Calculated properties

## RuTa in P4/nmm
DFT (PBEsol) results
volume of the conventional unit cell: 62.78 Å³
number of formula units Z: 2

## Mo₂NbZr in P2/m
SevenNet-l3i5 (machine-learned potential) results
volume of the conventional unit cell: 71.15 Å³
number of formula units Z: 1

## TlAg₂AsS₄ in I222
r2SCAN meta-GGA results
volume of the conventional unit cell: 382.1 Å³
number of formula units Z: 2

## Al₂Fe₃ in Fdd2
MEAM (force field) results
volume of the conventional unit cell (40 atoms): 505.1 Å³

## ordered Cs₀.₅K₀.₅YCdN₂ in I-42m
MACE-MPA-0 (machine-learned potential) results
volume of the conventional unit cell (20 atoms): 491.5 Å³

## ordered Al₀.₆Ga₀.₄As₀.₆Sb₀.₄ in R3m
r2SCAN meta-GGA results
volume of the conventional unit cell (hexagonal axes): 759.8 Å³
number of atoms in the cell: 30

## Li2YCuAs2 in P3m1
DFT (PBE) results
volume of the conventional unit cell (Z = 1): 101.3 Å³

## TaAlCa₂O₆ in I4/m
MACE-MPA-0 (machine-learned potential) results
volume of the conventional unit cell: 229.5 Å³
number of formula units Z: 2

## LiOH in R3m
DFT (PBEsol) results
volume of the conventional unit cell (hexagonal axes, 9 atoms): 67.49 Å³
volume per atom: 7.499 Å³

## SnMnAgS₄ in Imma
r2SCAN meta-GGA results
volume of the conventional unit cell: 587.4 Å³
number of atoms in the cell: 28

## MnGdKSe₃ in Cmcm
r2SCAN+rVV10 results
volume of the conventional unit cell (Z = 4): 664.6 Å³

## InGaAl2N4 in R3m
r2SCAN meta-GGA results
volume of the conventional unit cell (hexagonal axes): 285.3 Å³
number of formula units Z: 3

## AuMgSrSi₂ in I-4m2
DFT (PBEsol) results
volume of the conventional unit cell: 200.9 Å³
number of formula units Z: 2

## B2 TiPt
DFT (PBE) results
volume of the conventional unit cell: 32.14 Å³
number of atoms in the cell: 2

## SnAlPd in F-43m
vdW-DF3-opt1 results
volume of the conventional unit cell (Z = 4): 234.9 Å³
volume per atom: 19.58 Å³

## GaCuSeTe in I2₁2₁2₁
DFT-LDA results
volume of the conventional unit cell (16 atoms): 373.8 Å³
volume per atom: 23.36 Å³

## SnO in Pmn2₁
rev-vdW-DF2 results
volume of the conventional unit cell (4 atoms): 76.42 Å³

## HfCdO₃ in R-3
r2SCAN meta-GGA results
volume of the conventional unit cell (hexagonal axes): 394.2 Å³
number of atoms in the cell: 30

## Ga2NP in P3m1
r2SCAN+D4 results
volume of the conventional unit cell (4 atoms): 61.68 Å³

## ScPd₂LiSe₂ in I-42d
r2SCAN meta-GGA results
volume of the conventional unit cell (Z = 4): 448.6 Å³

## PdKLiH₂ in I4mm
PET-OMAD-S (machine-learned potential) results
volume of the conventional unit cell: 155.3 Å³
number of formula units Z: 2

## AlAu₅ in R32
DFT (PBEsol) results
volume of the conventional unit cell (hexagonal axes): 299.6 Å³
number of formula units Z: 3

## SrYO2I in I4mm
HSE06 hybrid DFT results
volume of the conventional unit cell: 228.5 Å³
number of atoms in the cell: 10
volume per atom: 22.85 Å³

## Mg₆Te₅Se in C2/m
r2SCAN meta-GGA results
volume of the conventional unit cell (Z = 2): 606.6 Å³
volume per atom: 25.27 Å³